Computed values

| formula | space group | method | remark | total spin moment [μB/formula unit] |
|---|---|---|---|---|
| NaPd6Au | Fm-3m | r2SCAN meta-GGA | the magnetic order is undecided | 0.97 |
| potassium aluminum tetrafluoride | P4/mbm | r2SCAN+rVV10 | - | 0.00 |
| zinc blende cobalt mononitride | - | r2SCAN meta-GGA | - | 0.00 |
| BaW2O6 | C2/m | HSE06 hybrid DFT | - | 0.00 |
| Sr3SnI2 | Immm | r2SCAN meta-GGA | - | 0.00 |
| MgGa2SnAs4 | I-42m | r2SCAN+rVV10 | - | 0.00 |
| sodium cuprate(III) | C2/m | HSE06 hybrid DFT | - | 0.00 |
| CdGd3O | R-3m | r2SCAN meta-GGA | - | 0.00 |
| CoRhO(PO4) | C2/c | r2SCAN meta-GGA | - | 0.00 |
| Cu5In6 | P4/mmm | DFT (PBE) | - | 0.00 |
| Ag2MgSnTe4 | I-4 | HSE06+D3 | - | 0.00 |
| Li2CrTi3O8 | P2_1/c | r2SCAN+U | - | 2.00 |